First-principles data

Calculations on SrLaGa (space group Pnma) with r2SCAN yield a CIELAB lightness L* of 80, an a* coordinate in CIELAB color space of -1, a CIE 1976 b* coordinate of 0.00 and a C*ab of 1.
Calculations on MgZr₂Al₃ (space group R3̄m, rhombohedral) with r2SCAN yield a CIELAB lightness L* of 79, an a* coordinate in CIELAB color space of 1, a CIE 1976 b* coordinate of 1 and a C*ab of 2.
Calculations on SrAuBi₂ (space group Cmcm, orthorhombic) with r2SCAN+rVV10 yield a CIELAB lightness L* of 77, an a* coordinate in CIELAB color space of 0.00, a CIE 1976 b* coordinate of 0.00 and a C*ab of 0.00.
Calculations on Sr₇Pt₃ (space group Pnma, orthorhombic) with r2SCAN yield a CIELAB lightness L* of 79, an a* coordinate in CIELAB color space of -6, a CIE 1976 b* coordinate of 18 and a C*ab of 19.
With r2SCAN, we obtain for Ca₂MgIr₂Al (space group Ibam, orthorhombic) a CIELAB lightness L* of 80, an a* coordinate in CIELAB color space of 1, a CIE 1976 b* coordinate of 3 and a C*ab of 4.
Calculations on HfPtAl (space group P6̄2c, hexagonal) with r2SCAN yield a CIELAB lightness L* of 79, an a* coordinate in CIELAB color space of -1, a CIE 1976 b* coordinate of 0.00 and a C*ab of 1.
Calculations on Sc₂FeCuC (space group P4/mmm, tetragonal) with r2SCAN yield a CIELAB lightness L* of 72, an a* coordinate in CIELAB color space of -1, a CIE 1976 b* coordinate of 0.00 and a C*ab of 1.
Calculations on Sr₂AuN (space group Cmcm, orthorhombic) with r2SCAN yield a CIELAB lightness L* of 69, an a* coordinate in CIELAB color space of 5, a CIE 1976 b* coordinate of 9 and a C*ab of 10.
With r2SCAN, we obtain for BaPd₅Ga₃ (space group Cmcm, orthorhombic) a CIELAB lightness L* of 81, an a* coordinate in CIELAB color space of -1, a CIE 1976 b* coordinate of 4 and a C*ab of 5.
With r2SCAN+rVV10, we obtain for Sr2RhIrSi2 (space group P-4m2) a CIELAB lightness L* of 71, an a* coordinate in CIELAB color space of 1, a CIE 1976 b* coordinate of 12 and a C*ab of 12.
With r2SCAN, we obtain for V2SnC (space group R-3m) a CIELAB lightness L* of 75, an a* coordinate in CIELAB color space of 2, a CIE 1976 b* coordinate of 0.00 and a C*ab of 2.
Calculations on MgZr2Ir2 (space group P4/mbm) with r2SCAN yield a CIELAB lightness L* of 74, an a* coordinate in CIELAB color space of 0.00, a CIE 1976 b* coordinate of -4 and a C*ab of 4.